Crystal	Space group	Theory	Result
BaCu5MgP2	P4/mmm, tetragonal	PBEsol	volume of the unit cell (Z = 1) 146.3 Å³; volume per atom 16.25 Å³
AlB2-type B2Ho	-	MS2	volume of the unit cell (3 atoms) 34.86 Å³
F5Rb2Y	Cmcm, orthorhombic	r2SCAN	volume of the unit cell (32 atoms) 601.0 Å³
LaNi4Si	P-6m2, hexagonal	r2SCAN	volume of the unit cell (Z = 1) 85.86 Å³; volume per atom 14.31 Å³